Simulation summary

La$_{12}$Ge$_{6}$C (R$\bar{3}$); r²SCAN; unit cell volume (hexagonal axes, Z = 3): 1762 Å³
TiSi$_{3}$O$_{8}$ (R3m); PBEsol+U; unit cell volume (hexagonal axes): 688.5 Å³; number of formula units Z: 3
(C16H17ONTe)(C16H17O2N) (P1); r²SCAN+D4; unit cell volume: 685.4 Å³; number of formula units Z: 1
IrSnP (P2$_{1}$/c); r²SCAN; unit cell volume (12 atoms): 228.5 Å³
Pd$_{2}$Pt$_{8}$Ag (C2/m); GGA-PBEsol; unit cell volume (Z = 2): 330.9 Å³
BaMg$_{2}$AuAg (I4mm); GGA-PBEsol; unit cell volume (10 atoms): 249.9 Å³; volume per atom: 24.99 Å³
NiPd$_{3}$Al$_{4}$Pb$_{4}$ (P$\bar{4}$3m); r²SCAN; unit cell volume: 246.0 Å³; number of formula units Z: 1
PtZn$_{2}$Si (P6$_{3}$/mmc); r²SCAN; unit cell volume: 120.5 Å³; number of formula units Z: 2; volume per atom: 15.07 Å³
FePd5Se (P4/mmm); r²SCAN; unit cell volume (7 atoms): 110.0 Å³
Mg$_{3}$Zn$_{2}$CdS$_{3}$Se$_{3}$ (P31m); PBE+D3(BJ); unit cell volume (12 atoms): 280.8 Å³; volume per atom: 23.40 Å³
Cu$_{6}$BeSnS$_{8}$ (F$\bar{4}$3m); r²SCAN; unit cell volume: 1141 Å³; number of formula units Z: 4
GaAl$_{3}$P$_{3}$N (Amm2); GFN1-xTB (tight binding); unit cell volume (16 atoms): 312.5 Å³
CoCu3In2 (Cm); GGA-PBEsol; unit cell volume (Z = 4): 346.0 Å³
Cu6SiGe (Pmm2); GGA-PBEsol; unit cell volume: 96.04 Å³; number of atoms in the cell: 8
α-germanium monoselenide (Pnma); rVV10; unit cell volume (8 atoms): 199.9 Å³
defect chalcopyrite zinc gallium selenide; DFT-LDA; unit cell volume: 318.1 Å³; number of atoms in the cell: 14
W$_{2}$Co$_{3}$Ru$_{3}$ (P$\bar{6}$m2); r²SCAN; unit cell volume (Z = 1): 104.1 Å³; volume per atom: 13.01 Å³
Cs$_{3}$Sm$_{7}$Te$_{12}$ (Pmn2$_{1}$); HSEsol; unit cell volume: 1722 Å³; number of atoms in the cell: 44; volume per atom: 39.13 Å³
barium cobaltite (BaCoO$_{3}$) (C2/c); r²SCAN+U; unit cell volume: 267.0 Å³; number of atoms in the cell: 20
Nb$_{3}$Au (Pm$\bar{3}$n); r²SCAN; unit cell volume: 141.7 Å³; number of atoms in the cell: 8; volume per atom: 17.71 Å³
LaBiAl$_{2}$O$_{6}$ (P4/nbm); r²SCAN; unit cell volume: 215.9 Å³; number of atoms in the cell: 20; volume per atom: 10.79 Å³
Al$_{5}$As$_{4}$P (I$\bar{4}$); r²SCAN; unit cell volume: 447.1 Å³; number of atoms in the cell: 20; volume per atom: 22.36 Å³
Ruddlesden-Popper Sr$_{2}$CoO$_{4}$; r²SCAN+U; unit cell volume: 184.0 Å³; number of atoms in the cell: 14; volume per atom: 13.14 Å³
HfNbSi$_{2}$ (Pmmn); MACE-MPA-0 (machine-learned potential); unit cell volume (Z = 2): 133.2 Å³; volume per atom: 16.65 Å³